DFT results

According to r2SCAN+rVV10, orthorhombic stannous fluoride has a rigidity modulus of 12 GPa and a Young's modulus E of 30 GPa. When SnF2 (monoclinic, C2/c) is measured, the shear modulus is 12.06 GPa (single crystal, 293 K, Hill average of single-crystal constants, ultrasonic pulse).